r2SCAN predicts that non-crystalline Co0.65Cr0.23Hf0.12 (remark: a learned potential made the glass) has a vibrational entropy (300 K) of 3.81 k_B per atom and a zero point energy EZP of 34.0 meV/atom.
r2SCAN predicts that intermetallic SrPt4Au8 (I4/mmm, #139) has an energy above the convex hull of 28 meV/atom, a cohesive energy of the solid of 4.23 eV/atom, a N(EF) of 0.46 per eV per atom, a bare Sommerfeld coefficient of 14.2 mJ/(mol K²), a crystallographic density Dx of 16.84 g/cm^3 and a formation energy with SOC of -0.236 eV/atom.
r2SCAN predicts that the yttrium rhodium boride YRhB4 (Pbam, #55) has an energy above the convex hull of 7 meV/atom, a cohesive energy of the solid of 6.39 eV/atom, a N(EF) of 0.22 per eV per atom, a bare Sommerfeld coefficient of 3.06 mJ/(mol K²) and a crystallographic density Dx of 6.38 g/cm^3.
r²SCAN+DMFT at 600 K with a fixed double counting gives intermetallic CaYNi (Cmcm, #63) a proportion of states on the magnetic ions at the poorer edge of the DMFT band gap, defined as 0 if the gap is absent or set by a broad band of 0.00 % and an electronic heat capacity coefficient by DMFT of 5.13 mJ/(mol K²).
r2SCAN gives intermetallic Y2Ga7 (P-3m1, #164) an energy above the convex hull of 32 meV/atom, a cohesive energy of the solid of 3.62 eV/atom, a N(EF) of 0.29 per eV per atom, a bare Sommerfeld coefficient of 6.12 mJ/(mol K²) and a crystallographic density Dx of 6.51 g/cm^3.
PBEsol+DMFT predicts that L10 CoPt has a Sommerfeld constant of 45.40 mJ/(mol K²).
r2SCAN gives intermetallic Y3Tl5 (Cmcm, #63) an energy above the convex hull of 0.0 meV/atom, a cohesive energy of the solid of 3.26 eV/atom, a N(EF) of 0.49 per eV per atom, a bare Sommerfeld coefficient of 9.28 mJ/(mol K²), a crystallographic density Dx of 10.03 g/cm^3 and a formation energy with SOC of -0.474 eV/atom.
PBEsol+DMFT predicts that intermetallic Co2IrNi3Ga2 (P-4m2, #115) ((001)-plane biaxial strain: -0.75%) has a Sommerfeld constant of 79.688 mJ/(mol K²).
r²SCAN+rVV10 predicts that amorphous Hf70Al23Ta7 oxide (remark: a learned potential made the glass) has a vibrational entropy (300 K) of 2.27 k_B per atom and a zero point energy EZP of 72.5 meV/atom.
r²SCAN, harmonic, at constant volume gives intermetallic TaZn5 (Cmmm, #65) (element: Zn) a Cv (r2SCAN, harmonic, T = 298 K) of 143.4 J/(mol K).
r2SCAN gives the magnesium iridium silicide MgIr3Si7 (R-3c, #167) a phonon entropy at 50 K of 15 J/(mol K), a phonon entropy at 100 K of 68 J/(mol K), a phonon entropy at 200 K of 182 J/(mol K), a phonon entropy at 298 K of 271 J/(mol K), a phonon entropy at 600 K of 449 J/(mol K) and a phonon entropy at 1000 K of 586 J/(mol K).
PET-OMAD-S (machine-learned potential) gives C15 TaV2 (Fd-3m) a softest optical mode frequency at q = 0 (negative if unstable) of 139.3 cm-1, a mean coefficient of linear thermal expansion at T = 300 K of 9.833 10⁻⁶/K, a heat-capacity-weighted average of the mode Grüneisen parameters at 300 K of 1.992, a heat capacity at constant pressure (300 K) of 70.95 J/(mol K) and an entropy at 298.15 K of 93.60 J/(mol K).
r2SCAN gives AuSbSn (F-43m, #216) a softest optical mode frequency at q = 0 (negative if unstable) of 76.15 cm-1, a mean coefficient of linear thermal expansion at T = 300 K of 18.11 10⁻⁶/K, a heat-capacity-weighted average of the mode Grüneisen parameters at 300 K of 2.554, a heat capacity at constant pressure (300 K) of 77.67 J/(mol K) and an entropy at 298.15 K of 157.23 J/(mol K).
r2SCAN gives the indium tantalum sulfide InTa4S8 (P63/mmc, #194) an energy above the convex hull of 1 meV/atom, a cohesive energy of the solid of 5.61 eV/atom, a N(EF) of 0.39 per eV per atom, a bare Sommerfeld coefficient of 11.8 mJ/(mol K²), a crystallographic density Dx of 5.90 g/cm^3 and a formation energy with SOC of -1.156 eV/atom.
r²SCAN+U gives the manganese vanadium fluoride Mn2VF6 (P42/mnm, #136) a constant-volume heat capacity at 50 K of 36.0 J/(mol K), a constant-volume heat capacity at 100 K of 96.3 J/(mol K), a constant-volume heat capacity at 200 K of 167.4 J/(mol K), a constant-volume heat capacity at 298 K of 194.4 J/(mol K), a constant-volume heat capacity at 600 K of 216.0 J/(mol K) and a constant-volume heat capacity at 1000 K of 221.4 J/(mol K).
PBEsol+DMFT predicts that the hafnium tantalum vanadium carbide Hf2TaV3C4 (P-3m1, #164) (constrained to the Ti2TaV3C4 lattice) has a Sommerfeld constant of 22.43 mJ/(mol K²).
r2SCAN gives intermetallic La2Ga2Sn (Cmcm, #63) an energy above the convex hull of 20 meV/atom, a cohesive energy of the solid of 4.20 eV/atom, a N(EF) of 0.35 per eV per atom, a bare Sommerfeld coefficient of 4.20 mJ/(mol K²), a crystallographic density Dx of 6.56 g/cm^3 and a formation energy with SOC of -0.842 eV/atom.
r2SCAN gives intermetallic WMnCoIr (Pmmm, #47) an energy above the convex hull of 151 meV/atom, a cohesive energy of the solid of 5.86 eV/atom, a N(EF) of 0.45 per eV per atom, a bare Sommerfeld coefficient of 4.28 mJ/(mol K²), a crystallographic density Dx of 15.48 g/cm^3 and a formation energy with SOC of -0.097 eV/atom.
PBEsol+DMFT predicts that the ruthenium palladium arsenide RuPdAs (F-43m, #216) has a Sommerfeld constant of 3.909 mJ/(mol K²).
PBEsol, harmonic, at constant volume gives the lanthanum thorium nitride LaTh3N4 (Cmmm, #65) (element: Th) a vibrational heat capacity at 298 K from PBEsol harmonic phonon calculations of 178.4 J/(mol K).
r2SCAN gives La2Ag4ZnGa3 (P-4m2) an energy above the convex hull of 69 meV/atom, a cohesive energy of the solid of 3.32 eV/atom, a N(EF) of 0.64 per eV per atom, a bare Sommerfeld coefficient of 15.1 mJ/(mol K²) and a crystallographic density Dx of 7.74 g/cm^3.
r²SCAN+rVV10 gives the lithium yttrium telluride LiY2Te3 (Immm, #71) an energy above the convex hull of 7 meV/atom, a cohesive energy of the solid of 4.52 eV/atom, a N(EF) of 0.34 per eV per atom, a bare Sommerfeld coefficient of 4.80 mJ/(mol K²), a crystallographic density Dx of 5.55 g/cm^3 and a formation energy with SOC of -1.540 eV/atom.
r2SCAN predicts that the zirconium gallium antimonide ZrGaSb (Fdd2, #43) has an energy above the convex hull of 90 meV/atom, a cohesive energy of the solid of 4.26 eV/atom, a N(EF) of 0.31 per eV per atom, a bare Sommerfeld coefficient of 2.19 mJ/(mol K²), a crystallographic density Dx of 7.62 g/cm^3 and a formation energy with SOC of -0.565 eV/atom.
r²SCAN+rVV10 gives Zr2PSe2 (R-3m) an energy above the convex hull of 5 meV/atom, a cohesive energy of the solid of 5.75 eV/atom, a N(EF) of 0.30 per eV per atom, a bare Sommerfeld coefficient of 3.55 mJ/(mol K²) and a crystallographic density Dx of 5.50 g/cm^3.